Simulation summary

[r2SCAN+rVV10] F8Mg2O6S2Si (C2/m): cell volume V (38 atoms) = 462.8 Å³, volume per atom = 12.18 Å³
[PBE+D3(BJ)] scandium(III) telluride (R-3m): cell volume V (hexagonal axes) = 426.7 Å³, number of atoms in the cell = 15
[DFT (LDA)] LiRbS (P4/nmm): cell volume V (Z = 2) = 130.7 Å³
[DFT-r2SCAN] CaMgPd (Pnma): cell volume V (Z = 4) = 268.3 Å³
[DFT-r2SCAN] F2LiPd (R-3m): cell volume V (hexagonal axes) = 127.1 Å³, number of formula units Z = 3
[EAM (force field)] Al4AuCu (I422): cell volume V = 207.2 Å³, number of atoms in the cell = 12
[DFT-r2SCAN] hexagonal ErInO3: cell volume V (30 atoms) = 410.7 Å³, volume per atom = 13.69 Å³
[DFT-PBEsol] GaMgN4PZn (Pc): cell volume V (16 atoms) = 172.5 Å³, volume per atom = 10.78 Å³
[DFT-PBEsol] MgO2Zn (Cmmm): cell volume V = 198.2 Å³, number of formula units Z = 4, volume per atom = 12.39 Å³
[AM05] Mg3Na2P2S (P4/mmm): cell volume V (Z = 1) = 153.4 Å³
[DFT-r2SCAN] Y3GaCu4O8 (C2/m): cell volume V (32 atoms) = 456.4 Å³
[DFT-r2SCAN] Cs2ScReB2O9 (C2221): cell volume V (60 atoms) = 1098 Å³